With DFT-PBEsol, we obtain for Hf2ZrTa3Ti6 in Cmmm a unit cell volume of 436.6 Å³ and a number of formula units Z of 2.
With RPBE, we obtain for MnFe₃ in P4/mmm a unit cell volume of 46.10 Å³ and a number of formula units Z of 1.
Calculations on RbZnVF₆ in Imma with PBE+U yield a volume of the unit cell of 590.4 Å³, a number of atoms in the cell of 36 and a volume per atom of 16.40 Å³.
Calculations on MgPd₂Al in P4/mmm with PET-OMat-S (machine-learned potential) yield a unit cell volume of 61.74 Å³ and a number of formula units Z of 1.
With DFT-r2SCAN, we obtain for ordered MgS₀.₅Se₀.₅ in I4̄2d a unit-cell volume of 388.9 Å³ and a number of atoms in the cell of 16.
Calculations on Ta₂Mo₃ in I4/mmm with PET-OMat-S (machine-learned potential) yield a volume of the unit cell of 166.3 Å³ and a number of atoms in the cell of 10.
With DFT-HSE06, we obtain for A15 V₃Ga a unit-cell volume of 106.3 Å³, a number of formula units Z of 2 and a volume per atom of 13.28 Å³.
Calculations on WMoRu₃Co₃ in Pm with DFT-PBE yield a unit cell volume of 103.8 Å³, a number of atoms in the cell of 8 and a volume per atom of 12.97 Å³.
Calculations on NiZrSe5 in P21/m with r2SCAN+rVV10 yield a unit cell volume (14 atoms) of 313.9 Å³.
With DFT-r2SCAN, we obtain for EuCO3 in Pnma a conventional cell volume of 256.4 Å³ and a number of formula units Z of 4.
Calculations on ZrTa2 in Fd-3m with PET-OMat-S (machine-learned potential) yield a unit cell volume of 487.4 Å³ and a number of atoms in the cell of 24.
Calculations on BaPd₂BiAs in P4mm with DFT-PBEsol yield a unit-cell volume of 120.3 Å³ and a number of formula units Z of 1.
Calculations on WTi₂Pt in P4/mmm with DFT-PBEsol yield a volume of the unit cell of 60.68 Å³ and a number of atoms in the cell of 4.
Calculations on TaNb₃Ni₄ in I4mm with MACE-MPA-0 (machine-learned potential) yield a unit cell volume of 232.4 Å³ and a number of formula units Z of 2.
With rSCAN, we obtain for LaAgSb in P63/mmc a unit cell volume of 160.6 Å³ and a number of atoms in the cell of 6.
With DFT (LDA), we obtain for MgAl in R-3m a volume of the unit cell (hexagonal axes) of 113.1 Å³, a number of atoms in the cell of 6 and a volume per atom of 18.85 Å³.